DFT results

ScSbSe [P4/nmm] by HISS+SOC => volume of the conventional unit cell (6 atoms) 144.3 Å³, volume per atom 24.05 Å³
In<sub>3</sub>Al<sub>2</sub>As<sub>3</sub>P<sub>2</sub> [R3m] by GGA-PBEsol => volume of the conventional unit cell (hexagonal axes) 746.3 Å³, number of formula units Z 3
TiNb2 [I4/mmm] by PET-OMat-S (machine-learned potential) => volume of the conventional unit cell 107.7 Å³, number of formula units Z 2
Zr3Pd3Al2Ga [Ama2] by SevenNet-l3i5 (machine-learned potential) (remark: doubtful: it relaxed to a cell whose proportions differ from the given one's by over 8%) => volume of the conventional unit cell (36 atoms) 647.8 Å³, volume per atom 17.99 Å³
FeTeCl7 [P1] by PET-OMat-S+D3(BJ) (machine-learned potential) => volume of the conventional unit cell (18 atoms) 508.8 Å³, volume per atom 28.26 Å³
orthorhombic triiron boride [Pnma] by r²SCAN => volume of the conventional unit cell (16 atoms) 159.0 Å³
YMoN<sub>3</sub> [C2/c] by HSE06 => volume of the conventional unit cell (40 atoms) 600.0 Å³
VNb<sub>3</sub>C<sub>2</sub>N<sub>2</sub> [P3m1] by GGA-PBEsol => volume of the conventional unit cell (8 atoms) 83.47 Å³
HfGe<sub>2</sub>SiO<sub>8</sub> [C2] by GGA-PBE => volume of the conventional unit cell (Z = 2) 431.9 Å³
Cd<sub>2</sub>TeSe [P-4m2] by GGA-PBE => volume of the conventional unit cell 131.6 Å³, number of atoms in the cell 4
Sr<sub>7</sub>Ag<sub>24</sub>BeF<sub>48</sub> [P1] by r²SCAN => volume of the conventional unit cell 1234 Å³, number of atoms in the cell 80
Ba<sub>24</sub>(BO<sub>3</sub>)<sub>8</sub>P<sub>7</sub>F [Cm] by r²SCAN => volume of the conventional unit cell 2886 Å³, number of atoms in the cell 128, volume per atom 22.55 Å³
Pb<sub>2</sub>Cd [I4/mmm] by GGA-PBE => volume of the conventional unit cell 177.5 Å³, number of atoms in the cell 6
Si<sub>4</sub>Ge<sub>3</sub>Sn [Pm] by optB88-vdW => volume of the conventional unit cell 186.3 Å³, number of atoms in the cell 8
In2ZnZrN4 [Pm] by MACE-MPA-0 (machine-learned potential) => volume of the conventional unit cell (8 atoms) 121.3 Å³
LiGa<sub>3</sub>I<sub>4</sub> [I4/mmm] by r²SCAN+rVV10 => volume of the conventional unit cell (Z = 2) 523.4 Å³
C<sub>6</sub>H<sub>10</sub>ClNO<sub>2</sub> [P-1] by rVV10 => volume of the conventional unit cell 359.8 Å³, number of atoms in the cell 40
CdZn3S3Te [R3m] by Stillinger-Weber (force field) => volume of the conventional unit cell (hexagonal axes) 556.7 Å³, number of atoms in the cell 24
chalcopyrite copper gallium telluride by GGA-PBE => volume of the conventional unit cell (Z = 4) 452.8 Å³
Co<sub>4</sub>PdNi [P-6m2] by HSE06 => volume of the conventional unit cell (Z = 1) 76.79 Å³, volume per atom 12.80 Å³
Ti2O [P42/mnm] by GGA-PBEsol => volume of the conventional unit cell (6 atoms) 71.76 Å³
Sn<sub>3</sub>Ge<sub>3</sub>C<sub>2</sub> [R3m] by GGA-PBEsol => volume of the conventional unit cell (hexagonal axes) 448.6 Å³, number of formula units Z 3
Pr<sub>2</sub>Co<sub>2</sub>I [P6<sub>3</sub>/mmc] by PET-OMat-S (machine-learned potential) => volume of the conventional unit cell (10 atoms) 250.0 Å³
zinc indium telluride [I-42m] by r²SCAN+rVV10 => volume of the conventional unit cell 470.0 Å³, number of formula units Z 2